First-principles data

Task: estimate the Stillinger-Weber (force field) result for Cd1 Se1 (P3₁21, No. 152).
Answer: unit cell volume (Z = 3) 160.0 Å³

Q: What does GGA-PBEsol give for Lu1 Na1 O2 (R3m, No. 160)?
A: The unit cell volume (hexagonal axes) is 161.1 Å³, the number of atoms in the cell is 12 and the volume per atom is 13.43 Å³.

Task: estimate the r²SCAN result for Hg3 Mg2 Se3 Sn1 Te3 (Cm, No. 8).
Answer: cell volume (24 atoms) 768.8 Å³ and volume per atom 32.03 Å³

Task: estimate the CHGNet 0.3.0 (machine-learned potential) result for Co4 La1 Na1 O8 (F4̄3m, No. 216).
Answer: cell volume 686.6 Å³ and number of formula units Z 4

Q: What does r²SCAN give for Au4 In2 La1 Sc1 (R3̄m, No. 166)?
A: The conventional cell volume (hexagonal axes) is 514.3 Å³, the number of atoms in the cell is 24 and the volume per atom is 21.43 Å³.

Task: estimate the GGA-PBEsol result for O2 Sr1 (Cmcm, No. 63).
Answer: volume of the unit cell (12 atoms) 204.3 Å³ and volume per atom 17.02 Å³

Task: estimate the r²SCAN result for NaCl-type HgTe.
Answer: cell volume (8 atoms) 226.5 Å³

Task: estimate the GGA-PBE result for Co1 Ru2 Si6 (P3̄m1, No. 164).
Answer: volume of the unit cell (9 atoms) 129.5 Å³ and volume per atom 14.39 Å³

Task: estimate the PET-OMAD-S (machine-learned potential) result for CaCu5-type SrCu₅ (P6/mmm, No. 191).
Answer: cell volume 91.82 Å³ and number of formula units Z 1

Task: estimate the GGA-PBEsol result for Mo1 O5 W1 (Amm2, No. 38).
Answer: conventional cell volume (14 atoms) 182.6 Å³ and volume per atom 13.04 Å³

Task: estimate the r²SCAN+rVV10 result for wurtzite InSb.
Answer: unit cell volume (Z = 2) 139.0 Å³

Q: What does HSE06 give for Hg2BeTe3 (Cmc21)?
A: The volume of the conventional unit cell (Z = 4) is 723.8 Å³.

Q: What does PBE+U give for BaYCr3O7 (Cmm2)?
A: The unit cell volume is 706.1 Å³, the number of atoms in the cell is 48 and the volume per atom is 14.71 Å³.

Task: estimate the r²SCAN+rVV10 result for La1 O11 Ta3 Zr1 (C2, No. 5).
Answer: cell volume (64 atoms) 849.3 Å³

Q: What does r²SCAN give for rocksalt TiN?
A: The unit-cell volume is 75.82 Å³ and the number of atoms in the cell is 8.

Q: What does LDA give for Ba1 Cl1 F1 (F4̄3m, No. 216)?
A: The unit cell volume is 302.4 Å³ and the number of atoms in the cell is 12.

Task: estimate the GGA-PBEsol result for Ni3 Pd1 Si8 (Cmmm, No. 65).
Answer: volume of the conventional unit cell (24 atoms) 330.4 Å³

Task: estimate the HSE03 result for Sc3AsSeS (Imm2).
Answer: unit cell volume (Z = 2) 232.5 Å³ and volume per atom 19.38 Å³

Q: What does r²SCAN give for InGa4AsP4 (R3m)?
A: The cell volume V (hexagonal axes) is 654.4 Å³ and the number of formula units Z is 3.

Q: What does MACE-MPA-0 (machine-learned potential) give for calcite-type SrCO₃?
A: The unit cell volume (hexagonal axes) is 443.0 Å³ and the number of atoms in the cell is 30.

Task: estimate the GGA-PBEsol result for Ir1 Zn6 (Fm3̄m, No. 225).
Answer: cell volume V 413.2 Å³, number of atoms in the cell 28 and volume per atom 14.76 Å³

Task: estimate the GGA-PBEsol result for B2 Fe1 Pd1 (Imma, No. 74).
Answer: volume of the conventional unit cell (16 atoms) 142.5 Å³

Task: estimate the GGA-PBEsol result for willemite-II Si₃N₄ (I4̄3d, No. 220).
Answer: unit cell volume 271.3 Å³ and number of atoms in the cell 28

Task: estimate the LDA result for Al1 Ga3 Sb4 (P4̄3m, No. 215).
Answer: unit cell volume 222.6 Å³, number of formula units Z 1 and volume per atom 27.83 Å³

Task: estimate the r²SCAN result for B2 Mo4 Nb1 Si1 (I4/mcm, No. 140).
Answer: unit cell volume (Z = 4) 411.5 Å³

Task: estimate the GGA-PBEsol result for Ge1 Te1 (F4̄3m, No. 216).
Answer: unit cell volume 290.1 Å³, number of formula units Z 4 and volume per atom 36.27 Å³

Task: estimate the LDA result for ordered Mg₀.₂₅Cd₀.₇₅Se₀.₂₅S₀.₇₅ (Amm2, No. 38).
Answer: unit cell volume 386.3 Å³ and number of atoms in the cell 16

Q: What does r²SCAN+rVV10 give for zincblende MgSe (F4̄3m, No. 216)?
A: The unit cell volume (8 atoms) is 208.5 Å³ and the volume per atom is 26.06 Å³.

Task: estimate the r²SCAN result for K2PaF7 (C2/c).
Answer: volume of the unit cell (Z = 4) 610.4 Å³

Q: What does r²SCAN+U give for Ca2 Fe1 Ir1 O6 (C2/m, No. 12)?
A: The conventional cell volume (20 atoms) is 229.6 Å³.

Task: estimate the LDA result for Al3 Nb1 (P4/mmm, No. 123).
Answer: volume of the conventional unit cell (4 atoms) 64.06 Å³

Task: estimate the r²SCAN result for Ni1 P3 Rh1 S1 (Pc, No. 7).
Answer: volume of the unit cell 172.6 Å³ and number of formula units Z 2